Calculated properties

| crystal | symmetry | functional | vibrational free energy (50 K) [meV/atom] | vibrational free energy (100 K) [meV/atom] | vibrational free energy (200 K) [meV/atom] | vibrational free energy (298 K) [meV/atom] | vibrational free energy (600 K) [meV/atom] | vibrational free energy (1000 K) [meV/atom] |
|---|---|---|---|---|---|---|---|---|
| BaNiTeO6 | P312 | r²SCAN+U | 72 | 70 | 61 | 45 | -38 | -203 |
| β-gallium monosulfide | #194 | r²SCAN+rVV10 | 41 | 38 | 23 | -2 | -118 | -332 |
| SnHfO4 | #109 | DFT-r2SCAN | 67 | 66 | 57 | 41 | -45 | -213 |
| AlCuGeTe4 | #82 | r²SCAN+rVV10 | 26 | 20 | -5 | -41 | -195 | -457 |
| IrLu6O12 | #148 | DFT-r2SCAN | 61 | 58 | 47 | 29 | -66 | -248 |
| Li4O3H3Cl | #11 | DFT-r2SCAN | 132 | 131 | 124 | 111 | 41 | -102 |
| HfMn2 | P63/mmc | DFT-r2SCAN | 32 | 29 | 12 | -16 | -144 | -373 |
| NiNb2Se2S4 | #12 | r²SCAN+rVV10 | 42 | 39 | 25 | 1 | -113 | -322 |
| Ba3MnUS6 | R-3c | r²SCAN+rVV10 | 29 | 25 | 4 | -27 | -167 | -411 |
| FeB-type HfB | Pnma | DFT-r2SCAN | 62 | 60 | 49 | 31 | -63 | -243 |
| Ca2P2Se6 | #148 | r²SCAN+rVV10 | 35 | 30 | 10 | -20 | -156 | -393 |
| Ir2BaP2 | #139 | DFT-r2SCAN | 35 | 30 | 10 | -19 | -153 | -389 |